First-principles data

Crystal; Space group; System; Functional; Result
SrZn3; Pmmn; -; DFT-r2SCAN; "imaginary dielectric function ε2 (interband only) at 0.5 eV 56; imaginary dielectric function ε2 (interband only) at 0.75 eV 43; imaginary dielectric function ε2 (interband only) at 1 eV 31; imaginary dielectric function ε2 (interband only) at 1.25 eV 19; imaginary dielectric function ε2 (interband only) at 1.5 eV 16; imaginary dielectric function ε2 (interband only) at 2 eV 11"
tetragonal Ti2MoAl; #123; -; DFT-r2SCAN; "cell length a 3.252 Å; lattice constant c 6.078 Å; mass density 5.649 g/cm3; average nearest-neighbour interatomic distance 2.732 Å"
CaMgGe; P4/nmm; -; DFT-r2SCAN; lowest optical phonon frequency at Γ (imaginary shown as negative) 113.1 cm-1
triclinic BaSrCaWO6; #2; electron carriers; HSE06 with spin–orbit coupling; "S (900 K, doping 1e+18 cm⁻³) -750 uV/K; S (900 K, doping 1e+19 cm⁻³) -551 uV/K; S (900 K, doping 1e+20 cm⁻³) -355 uV/K; S (900 K, doping 1e+21 cm⁻³) -169 uV/K"